Calculated properties

At the r2SCAN+D4 level, Sb2OSe2 (C2/m) shows a magnetic moment of 0.00 μB per formula unit.
According to r2SCANh, 3R-CuScO2 has a magnetic moment of 0.00 μB per formula unit.
According to PBEsol, IrTl2AsO8 (Cmmm) (remark: another spin order may be lower) has a magnetic moment of 1.27 μB per formula unit.
At the r2SCAN+rVV10 level, YScSe2 (R3m) shows a magnetic moment of 0.00 μB per formula unit.
At the r2SCAN level, Li2URh2 (I4/mmm) (remark: the magnetic order is undecided) shows a magnetic moment of 1.57 μB per formula unit.
According to r2SCAN+rVV10, Mn2CuBe (P4/nmm) has a magnetic moment of 0.00 μB per formula unit.
At the HSE06 level, CuNb2O6 (C2/m) (remark: not the ground state) shows a magnetic moment of 1.00 μB per formula unit.
At the LDA level, TiVS3Se (Pm) shows a magnetic moment of 0.48 μB per formula unit.